* Rh(001)–C(001) (diamond type) interface: r2SCAN+rVV10 (remark: this method failed its lab check) reversible work per unit area to separate the interface into two free surfaces 4.24 J m-2, work of adhesion (limited to the metal's work of cohesion) 4.24 J m-2, Young's contact angle 68 deg [expt.: Rh on C (graphite): work of adhesion = 3.185 J/m² (2273 K, liquid metal, carbon-free melt, non-equilibrium contact)]
* hexagonal Zn(0001)/fcc Au(111): r2SCAN+rVV10 work per unit area to separate the interface into two free surfaces 1.87 J m-2, d_min (film–substrate) 2.66 angstrom, contact potential difference Φ(Zn) − Φ(Au) -1.05 eV